Rb<sub>2</sub>YNpO<sub>6</sub> in #225 by r2SCAN -> electron density of states mass 49 m_e, effective density of conduction states at 300 K 8.5e+21 per cm³, distance to the next conduction band 0.78 eV, hole mass 3.0 m_e, hole density of states mass 25 m_e, effective density of valence states at 300 K 3.1e+21 per cm³
I-42d AgAlS2(101) on I-42d ZnSiAs2(101) by r2SCAN+rVV10 (remark: this method missed its lab check) -> valence offset (film less substrate) -0.69 eV
cubic Sc2O3 in Ia-3, interstitial W by DD-RSH-CAM (remark: further charges may be stable) -> transition level above valence band (+6/+5) 1.99 eV, transition level below conduction band (+6/+5) 5.29 eV, transition level above valence band (+5/+4) 2.31 eV, transition level below conduction band (+5/+4) 4.97 eV, transition level above valence band (+4/+3) 2.84 eV, transition level below conduction band (+4/+3) 4.45 eV
Ti<sub>4</sub>Ta<sub>3</sub>N<sub>8</sub> in #212 by r2SCAN -> volume 10.4 Å³ per atom
Pd2AuGa2 in P4/mbm by BEEF-vdW -> density of states within about 0.4 eV of the Fermi level 0.302 states/eV per atom
La<sub>2</sub>Sn<sub>5</sub> contact on Ga<sub>2</sub>AsSb(001) by r2SCAN with HSE06 band edges (remark: this method failed its lab check) -> electron barrier 0.05 eV, hole barrier 0.36 eV
V3O5F in Pmn21 by r2SCAN+U (remark: without LO-TO splitting) -> highest zone-center phonon 758 cm⁻¹
V<sub>3</sub>InSb<sub>5</sub> in #191 by r2SCAN+rVV10 -> colour CIELAB (L*) 74, colour CIELAB (a*) 4, colour CIELAB (b*) -2, colour CIELAB (C*) 4
B<sub>2</sub>PSb in #160, at 8 GPa by r2SCAN -> lattice constant a 3.403 Å, lattice constant c 16.79 Å, density 5.160 g/cm³, mean distance to the nearest neighbour 1.998 Å, shortest distance from B to its first shell of neighbours 1.897 Å, longest distance from B to its first shell of neighbours 2.249 Å
Mn2O(BO3) in P21/c, (11-1) surface, ending in O over OB, from the bulk band edges by HSE06 -> surface ionization energy 5.73 eV
TiPdP in #62 by r2SCAN with spin–orbit coupling -> orbital moments (spins along a, Pd) 0.004 μB, orbital moments (spins along c, Ti) 0.000 μB, orbital moments (spins along c, Pd) 0.004 μB
C<sub>2</sub>H<sub>8</sub>Co<sub>2</sub>O<sub>8</sub>P<sub>2</sub> in #14 by r2SCAN+rVV10 -> bulk modulus 53 GPa
Sr<sub>2</sub>Ru<sub>2</sub>Rh<sub>3</sub>B<sub>4</sub> in #69 by r2SCAN -> formation energy -0.52 eV per atom
elemental sodium (Na) in #229 by r2SCAN -> density 1.01 g/cm³, cohesive energy 1.08 eV/atom, states at Fermi level 0.447 per eV per atom; vs lab value: density = 970 kg/m³ (at STP), cohesive energy = 1.13 eV per atom (bcc)
Ca2InBiSb in P21/m by r2SCAN+rVV10 (remark: metallic, and in good metals electrons carry most of the heat) -> bulk over shear modulus 1.86, longitudinal sound speed 3.60 km/s, transverse sound speed 2.01 km/s, mean sound speed 2.24 km/s, Debye temperature 213 K, minimum lattice thermal conductivity 0.43 W/(m K)
Sr<sub>2</sub>Ag<sub>3</sub>Zn in #69 by r2SCAN -> states at the Fermi level 0.50 per eV per atom
K<sub>3</sub>NaTh<sub>2</sub>O<sub>6</sub> in #15 by r2SCAN -> formation energy -2.82 eV per atom
Sr<sub>2</sub>IrSnN<sub>2</sub> in #47 by PBEsol -> longitudinal speed of sound in a polycrystal 4.507 km/s, transverse speed of sound in a polycrystal 2.538 km/s, elastic Debye temperature 314.3 K
ZrNi4Zn8 in I4/mmm by r2SCAN (remark: metallic, and in good metals electrons carry most of the heat) -> bulk over shear modulus 2.18, longitudinal sound speed 5.22 km/s, transverse sound speed 2.78 km/s, mean sound speed 3.11 km/s, Debye temperature 391 K, minimum lattice thermal conductivity 1.1 W/(m K)
CuInCl4 in I-4 by HSE06 -> calculated least direct gap 2.89 eV, calculated band gap with spin-orbit coupling 2.83 eV
MgMo<sub>2</sub>Si<sub>2</sub>(110) surface in #127, a half layer of Mg termination above Mo by r2SCAN -> outer atoms move out from slab middle (Mg) 0.09 Å
C<sub>16</sub>H<sub>12</sub>O<sub>2</sub>S<sub>2</sub> in #14 by r2SCAN+rVV10 shifted to the HSE06 gap -> onset of direct absorption at 1 per μm 3.42 eV, calculated onset above band gap 0.00 eV, onset of direct absorption at 10 per μm 3.49 eV, direct absorption at 589 nm 0.00 per μm, efficiency of an ideal solar cell 0.5 μm thick by direct absorption 1.6 %
AgRhTe4 in P2/m by r2SCAN+rVV10 -> mean Bader basin volume (Ag) 20.4 Å³, mean Bader basin volume (Rh) 17.9 Å³, mean Bader basin volume (Te) 29.7 Å³
In<sub>4</sub>SeS<sub>5</sub> in #59, valence-band holes by HSE06 with spin–orbit coupling -> Seebeck coefficient at 600 K (doping 1e+18 per cm³) 653 μV/K, Seebeck coefficient at 600 K (doping 1e+19 per cm³) 456 μV/K, Seebeck coefficient at 600 K (doping 1e+20 per cm³) 264 μV/K, Seebeck coefficient at 600 K (doping 1e+21 per cm³) 109 μV/K